Computed values

Within r²SCAN, CuAgS [Pnma] is found to have a spontaneous electric polarisation (Ps) of 0.0 μC/cm².
Within r²SCAN, a (101) slab of ZrCuSiAs-type MnLaAsO (terminated by La over MnO) is found to have a direction-averaged surface stress (tensile positive) of 0.3 N/m.
Within r²SCAN, PdZnF4 [C2/c] is found to have an average volume per atom of 12 Å³/atom.
Within HSE06+D3, ZnAt2 [P-3m1] is found to have a minimum optical phonon frequency ω_min at the Γ point (imaginary modes negative) of 34.73 cm⁻¹.
Within HSE06 with spin–orbit coupling, electron carriers in perovskite ZrBaS3 is found to have a (PF/τ)_max (300 K) of 20 ×10¹⁰ W/(m K² s), a (PF/τ)_max (600 K) of 50 ×10¹⁰ W/(m K² s) and a (PF/τ)_max (900 K) of 78 ×10¹⁰ W/(m K² s).
Within RS-DDH, CsBrF2 [R-3m] is found to have a calculated band gap of 6.8 eV.
Within GGA-PBEsol, Rb2AlH5 [P4/mmm] is found to have a ΔEf of -0.3 eV atom⁻¹.
Within r²SCAN, Ti6TaPd9 [P4/nmm] is found to have a ΔEf of -0.6 eV atom⁻¹.
Bi2SnCs5P [Pnma] was studied in HSE06, where its calculated band gap equals 1.0 eV.
V4SrFr2O12 [P4/mmm] was studied in r²SCAN+U, where its ΔEf equals -2.6 eV atom⁻¹.
Within HSE06, Ba2Fe6O11 [Pnnm] is found to have a magnitude of the largest Fe magnetic moment within atomic spheres of 4.04 Bohr magnetons and a magnitude of the largest O magnetic moment within atomic spheres of 0.14 Bohr magnetons.
Within r²SCAN+rVV10, the (112) surface of La2Y2O [P4/mmm] is found to have a surface energy of 1.2 J/m^2.
Within HSE06 with spin–orbit coupling, free holes in ordered W0.5Mo0.5S2 [P-3m1] is found to have an absolute Seebeck coefficient S(T = 300 K) at doping level N = 1e+18 cm⁻³ of 448 μV/K, an absolute Seebeck coefficient S(T = 300 K) at doping level N = 1e+19 cm⁻³ of 252 μV/K, an absolute Seebeck coefficient S(T = 300 K) at doping level N = 1e+20 cm⁻³ of 75 μV/K and an absolute Seebeck coefficient S(T = 300 K) at doping level N = 1e+21 cm⁻³ of 34 μV/K.
Cu2FeSiS4 [I-42m] was studied in r²SCAN shifted to the HSE06 gap, where its calculated onset energy in excess of the band gap Eg equals 0.28 eV, its E_onset (direct absorption, α = 10/μm) equals 3.04 eV, its 589 nm absorption coefficient due to k-conserving transitions equals 0.00 per μm and its ideal solar conversion efficiency of a 0.5 micron thick PV cell without phonon-assisted absorption equals 7.2 %.
La2BiSbO4Te2 [Amm2] was studied in MACE-MPA-0 (machine-learned potential), where its average volume per atom equals 21 Å³/atom.
Within r²SCAN, ZnHfPN [R-3m] is found to have a bulk-to-shear modulus ratio of 2.14, a longitudinal elastic wave velocity (vl) of 5.18 km/s, a transverse speed of sound of 2.78 km/s, a Debye velocity of 3.10 km/s, a ΘD of 376 K and a minimum lattice thermal conductivity κ_min of 0.99 W m⁻¹ K⁻¹.
Within r²SCAN+rVV10, CuZn(110)/Hf-terminated SrHfO3(101) is found to have a separation between the metal and substrate slabs of 2.29 angstrom.
Within r²SCAN, In7La3 [Cmmm] is found to have an imaginary part of the interband dielectric function at 3 eV of 8.5 and an imaginary part of the interband dielectric function at 5 eV of 7.6.
CoNbTi4 [P4/mmm] (sheared by +4.5% between the [001] and [100] axes) was studied in HSE06, where its density of electronic states g(E) within roughly 0.2 eV on either side of the Fermi level equals 0.760 states/eV per atom, its spin polarization near EF equals -7.35 %, its largest local magnetic moment (spin contribution) equals 1.683 Bohr magnetons, its strain-induced change in total energy equals 7.669 meV atom⁻¹ and its stress in shear equals 3.234 GPa.
ordered Rb0.5K0.5Te [P-62m] was studied in r²SCAN+rVV10, where its ΔEf equals -1.0 eV atom⁻¹.
HfAuGa [P-62m] was studied in HSE06, where its bulk modulus B equals 138 GPa.
Within r²SCAN, the 151Eu Mössbauer parameters of LuEuLiS3 [C2/m] is found to have an isomeric shift of Eu referred to EuF3 of -11.5 mm/s, a nuclear quadrupole coupling constant of europium of 7.62 mm/s, an electric field gradient Vzz at Eu of 6.06 ×10²¹ V/m² and a Eu-site field-gradient asymmetry parameter of 0.14.
Within r²SCAN+rVV10, MnBi2Se4 [C2/m] is found to have a max. phonon frequency of 225 cm⁻¹, a frequency of the uppermost LO branch as q → 0 of 225 cm⁻¹, a mean phonon frequency of 112 cm⁻¹, a first-moment Debye temperature of 215 K, a width of the widest forbidden frequency range between phonon bands of 18 cm⁻¹ and an energy of zero-point lattice vibrations of 20.8 meV atom⁻¹.
Within r²SCAN, Sc2MgMn [P4/mmm] is found to have a real part of the dielectric constant at a wavelength of 633 nm of -4.1 and a dielectric loss factor ε″ at 633 nm wavelength of 13.